First-principles data

Crystal; Symmetry; Theory; Remark; Total moment μ_tot [μB per formula unit]
ZnBe3Te4 (zinc beryllium telluride); I-42m; DFT (r2SCAN); -; 0.00
Zr2AgH3 (zirconium silver hydride); P4/mmm; DFT (r2SCAN); the magnetic order is undecided; 0.2
Cu2CdO4 (copper cadmium oxide); Fddd; DFT (r2SCAN); -; 0.00
GaVO4 (gallium vanadium oxide); P21/c; DFT (r2SCAN); -; 0.00
LiY2B6; P4/mbm; DFT (PBE); -; 0.00
Co3(PO4)2·H2O; P21/c; r2SCAN+U; -; 0.00
LiMo2O4; Imma; r2SCAN+U+rVV10; -; 0.00
Cu3V4Se8 (copper vanadium selenide); Cm; DFT (r2SCAN); -; 7.08